Simulation summary

crystal; space group; functional; remark; result
CdGa₂; I4₁/amd; DFT-PBEsol; -; "unit-cell volume 237.1 Å³; number of formula units Z 4; volume per atom 19.76 Å³"
CrNb2CN2; Imm2; MACE-MPA-0 (machine-learned potential); -; "unit-cell volume 123.9 Å³; number of formula units Z 2"
AcCl₃ (actinium chloride); P6₃/m; DFT-r2SCAN; -; unit-cell volume (8 atoms) 235.0 Å³
CrFe₂Pt; I4̄m2; DFT-r2SCAN; -; "unit-cell volume 105.9 Å³; number of atoms in the cell 8"
MgGeAs₂ (magnesium germanium arsenide); Pna2₁; DFT-PBE; -; "unit-cell volume 409.3 Å³; number of formula units Z 4"
Ga₃PAs₂; C222₁; DFT-PBEsol; -; "unit-cell volume 522.1 Å³; number of formula units Z 4; volume per atom 21.76 Å³"
Cd8TeSe7; P3m1; bond-order (force field); -; "unit-cell volume (16 atoms) 452.2 Å³; volume per atom 28.26 Å³"
MnFe₄Pt₂Ni; Pm; DFT-r2SCAN; -; "unit-cell volume 316.1 Å³; number of atoms in the cell 24"
alpha-Sr₂VO₄; -; PBE+U; -; "unit-cell volume 192.1 Å³; number of formula units Z 2; volume per atom 13.72 Å³"
KLiZrF₆; P312; WC; -; "unit-cell volume 147.4 Å³; number of atoms in the cell 9; volume per atom 16.38 Å³"
Ca3BeN2O; P4/mmm; MACE-MPA-0 (machine-learned potential); -; "unit-cell volume 101.9 Å³; number of formula units Z 1"
WTeO₅; P2₁; r2SCAN+rVV10; -; "unit-cell volume 201.7 Å³; number of atoms in the cell 14"
BaCaMoWO8; I-4; DFT-PBEsol; -; "unit-cell volume 351.1 Å³; number of formula units Z 2"
TbMn₆Sn₆; P6/mmm; DFT-PBE; -; "unit-cell volume 231.7 Å³; number of formula units Z 1"
MnCo₂Zn₄; R3̄m; MACE-MPA-0 (machine-learned potential); doubtful: the cells may differ in a second way, such as a distortion that only some of them made, so their differences needn't come from the stated change; unit-cell volume (hexagonal axes, Z = 3) 270.1 Å³
Sc₂SnP; R3̄m; DFT-r2SCAN; -; unit-cell volume (hexagonal axes, Z = 3) 260.4 Å³
CaMg₁₁Zn₁₂Se₂₄; Pm; HSEsol; -; "unit-cell volume 1169 Å³; number of atoms in the cell 48"
Mg₄Sn₂SiGeN₈; P1; DFT-PBEsol; -; "unit-cell volume 200.5 Å³; number of formula units Z 1; volume per atom 12.53 Å³"
Li₈AlSn; R3̄m; DFT-r2SCAN; -; unit-cell volume (hexagonal axes, Z = 3) 531.9 Å³
Ca₂MgSe₃; P3̄m1; DFT (LDA); -; "unit-cell volume 136.0 Å³; number of atoms in the cell 6"
CrPt₂Sn; Fm3̄m; DFT-PBEsol; not the ground state; "unit-cell volume 257.6 Å³; number of atoms in the cell 16; volume per atom 16.10 Å³"
SrNi₂Sb₂; P4/nmm; DFT-r2SCAN; -; "unit-cell volume 206.5 Å³; number of atoms in the cell 10"
Ca₂InMoO₆; C2/m; r2SCAN+U; -; "unit-cell volume 250.8 Å³; number of formula units Z 2"
Ti₈Pd; I4/mmm; DFT-PBEsol; -; "unit-cell volume (Z = 2) 289.5 Å³; volume per atom 16.09 Å³"
LaYInAl; F-43m; DFT-PBEsol; -; unit-cell volume (Z = 4) 418.2 Å³
ScNbPTe2; R3m; PBE+D3(BJ); -; "unit-cell volume (hexagonal axes, Z = 3) 333.9 Å³; volume per atom 22.26 Å³"
TiWN₂; P6̄m2; PET-OMAD-S (machine-learned potential); -; unit-cell volume (Z = 1) 38.43 Å³
SnWSSe₃; P3m1; r2SCAN+rVV10; -; "unit-cell volume 133.9 Å³; number of atoms in the cell 6"
La₃YSe₈; Cm; DFT-PBEsol; -; "unit-cell volume 665.2 Å³; number of formula units Z 2"
NbPtGe; Pnma; DFT-r2SCAN; -; "unit-cell volume (12 atoms) 192.4 Å³; volume per atom 16.03 Å³"
Nb₂Co₂Cu; P4/mbm; SOGGA; -; "unit-cell volume 134.9 Å³; number of atoms in the cell 10"
InGaTe₃; P6₃/mmc; DFT-r2SCAN; -; "unit-cell volume (10 atoms) 322.5 Å³; volume per atom 32.25 Å³"